Compound; Symmetry; System; Functional; Remark; Result
SrAl2Si2; P-3m1; -; r²SCAN; -; "absorption of a small sphere in water (400 to 700 nm) 5.8 μm²/μm³; absorption of a small sphere in water (700 to 1350 nm) 1.4 μm²/μm³"
AlPdO4; Cmmm, no. 65; (010) surface; r²SCAN; -; work function 7.21 eV
Rb3IO5; Cmcm; holes; HSE06 + spin-orbit coupling; The holes are so heavy that they may hop rather than move in bands, which the calculation assumes; "Seebeck coefficient at 900 K (doping 1e+18 per cm³) 840 μV/K; Seebeck coefficient at 900 K (doping 1e+19 per cm³) 642 μV/K; Seebeck coefficient at 900 K (doping 1e+20 per cm³) 444 μV/K; Seebeck coefficient at 900 K (doping 1e+21 per cm³) 244 μV/K"
TiZr2O6; P42/mnm, no. 136; -; HSE; -; "computed least direct gap 4.27 eV; computed band gap with spin-orbit coupling 4.20 eV"
F-43m InAs(110) on C2/m As2Te3(201); -; -; r2SCAN+rVV10 with HSE06 band edges; -; "valence offset (film less substrate) 0.20 eV; conduction offset (film less substrate) -0.18 eV"
Tl6Br5F; C2/m, no. 12; -; r2SCAN+rVV10; -; formation energy -1.06 eV/atom
ZnCaSb2; I4/mmm, no. 139; -; r2SCAN+rVV10; -; "wavelength (dip in reflectance) 660 nm; reflectance (dip in reflectance) 28 %"
Sc2C (discandium carbide); R-3m, no. 166; -; r²SCAN; -; "magnetisation 0.037 T; spin polarisation at Fermi level -37 %"
Fe4Cs7Te8; Cc, no. 9; -; r2SCAN+rVV10; -; "electrons per atom (filled shells, Te 5p) 5.0; band centre from the valence band top (filled shells, Te 5p) -1.74 eV"
RhLa6Te2; P31m, no. 157; -; HSE; -; density of states within about 0.4 eV of the Fermi level 0.787 states/eV per atom
TbTaO4; C2/c; Tb vacancy; r2SCAN with HSE06 band edges; -; emission width at 300 K (electron capture at charge -2) 0.68 eV
Cd(0001) on TiSi(001) (FeB structure); -; -; r2SCAN+rVV10; -; "work of separation 1.52 J/m²; work of adhesion (at most twice the metal's surface energy) 0.92 J/m²; contact angle 0 degrees; spacing 2.15 Å"